Calculated properties

PET-OMat-S (machine-learned potential) gives Ga₄NP₂Sb [P3m1] a unit cell volume (Z = 1) of 163.8 Å³.

EAM (force field) predicts that TiMo3W2PtCu [Pm] has a unit cell volume (Z = 1) of 128.0 Å³ and a volume per atom of 16.00 Å³.

DFT-r2SCAN gives BaSrAg₂S₂F₂ [P4mm] a unit cell volume of 159.8 Å³ and a number of formula units Z of 1.

DFT-r2SCAN predicts that Cu₂RhCo₄Ni [P4/mmm] has a unit cell volume (8 atoms) of 91.86 Å³.

BEEF-vdW predicts that La₆Ag₃Au [Amm2] has a unit cell volume of 606.5 Å³ and a number of atoms in the cell of 20.

optB88-vdW gives PbSi2CGe2 [Imm2] a unit cell volume of 269.3 Å³ and a number of formula units Z of 2.

DFT-PBEsol predicts that Ni₂Pt₇ [Fmmm] has a unit cell volume of 508.3 Å³ and a number of formula units Z of 4.

r²SCAN+U+rVV10 predicts that CuGeSiO₅ [Pnnm] has a unit cell volume (Z = 4) of 365.4 Å³.